First-principles data

Ir7Cd (Immm) | PET-MAD-S 1.6 (machine-learned potential) | conventional cell volume 234.5 Å³ | number of atoms in the cell 16
InAlGa2P2Sb2 (P1) | DFT (PBEsol) | conventional cell volume 202.7 Å³ | number of formula units Z 1
ZrNi4Cu (F-43m) | DFT (r2SCAN) | conventional cell volume 296.4 Å³ | number of atoms in the cell 24 | volume per atom 12.35 Å³
Lu2InH (I-4m2) | DFT (PBE) | conventional cell volume 162.6 Å³ | number of atoms in the cell 8 | volume per atom 20.32 Å³
HfTeHBr (Cm) | rVV10 | conventional cell volume 170.7 Å³ | number of atoms in the cell 8 | volume per atom 21.34 Å³
Zr2FeZn (P4/mmm) | DFT (r2SCAN) | conventional cell volume (Z = 1) 70.39 Å³ | volume per atom 17.60 Å³
NiGe(BO3)2 (R-3) | r2SCAN+U | conventional cell volume (hexagonal axes, 30 atoms) 257.4 Å³
PrVOSe2 (C2/m) | PET-OMat-S (machine-learned potential) | conventional cell volume (20 atoms) 387.9 Å³ | volume per atom 19.39 Å³
Zr2CAs (P63/mmc) | HISS | conventional cell volume 129.6 Å³ | number of formula units Z 2 | volume per atom 16.20 Å³
Ru5Cu2Ni (R-3m) | DFT (r2SCAN) | conventional cell volume (hexagonal axes) 310.2 Å³ | number of atoms in the cell 24
Rb5AgPu6Cl36 (R3) | r2SCAN+U | conventional cell volume (hexagonal axes) 4870 Å³ | number of formula units Z 3
CsSnBr3 (cesium tin tribromide) (R-3c) | DFT (r2SCAN) | conventional cell volume (hexagonal axes, Z = 6) 1179 Å³
LaMnTiPb2 (I-4m2) | DFT (LDA) (remark: not the ground state; doubtful) | conventional cell volume 230.1 Å³ | number of atoms in the cell 10
LiInS2 (lithium indium sulfide) (Cm) | r2SCANh | conventional cell volume (32 atoms) 725.1 Å³
B2 CoFe | MEAM (force field) | conventional cell volume 23.36 Å³ | number of atoms in the cell 2 | volume per atom 11.68 Å³
CuGaO2 (copper gallium oxide) (Cmmm) | vdW-DF-cx | conventional cell volume (Z = 4) 202.4 Å³ | volume per atom 12.65 Å³
Ga4Al2N4SbP (Cm) | hybrid DFT (HSE06) | conventional cell volume 350.0 Å³ | number of formula units Z 2 | volume per atom 14.58 Å³
NiAuSn4 (P4/mmm) | SevenNet-l3i5 (machine-learned potential) | conventional cell volume (Z = 1) 142.0 Å³ | volume per atom 23.67 Å³
NaHoF4 (sodium holmium fluoride) (C2/m) | r2SCAN0 | conventional cell volume (24 atoms) 309.1 Å³ | volume per atom 12.88 Å³
Mo2IrO6 (P-3m1) | CHGNet 0.3.0 (machine-learned potential) (remark: not the ground state) | conventional cell volume (Z = 1) 93.70 Å³
Cu2GaBTe2Se2 (C2) | DFT (LDA) | conventional cell volume 337.4 Å³ | number of formula units Z 2
RuN2 (Pnnm) | PET-OMAD-S (machine-learned potential) | conventional cell volume 52.70 Å³ | number of formula units Z 2
MgAl4O2N4H2 (P-3m1) | r2SCAN+rVV10 | conventional cell volume (13 atoms) 126.4 Å³
K2PbIn2O6 (C2/m) | DFT (r2SCAN) | conventional cell volume (Z = 2) 353.5 Å³
CsCdAs (P-6m2) | DFT (r2SCAN) | conventional cell volume 105.6 Å³ | number of formula units Z 1
LuIn4GaN6 (C2/m) | DFT (PBEsol) | conventional cell volume 292.8 Å³ | number of formula units Z 2 | volume per atom 12.20 Å³
P2SBr2 (P2/c) | r2SCAN+D4 | conventional cell volume (Z = 2) 326.8 Å³
ZrCu (P4/nmm) | DFT (PBEsol) | conventional cell volume (4 atoms) 67.47 Å³
Sc3Ni3AsP2 (P-62m) | DFT (PBE) | conventional cell volume 131.0 Å³ | number of formula units Z 1
D022 NbNi3 | r2SCAN+rVV10 | conventional cell volume (Z = 2) 95.57 Å³ | volume per atom 11.95 Å³
CdAu2Se2 (C222) | r2SCAN+rVV10 | conventional cell volume (Z = 2) 268.3 Å³
IrAgTe4 (P21/c) | PET-MAD-S 1.6 (machine-learned potential) | conventional cell volume 310.7 Å³ | number of formula units Z 2 | volume per atom 25.89 Å³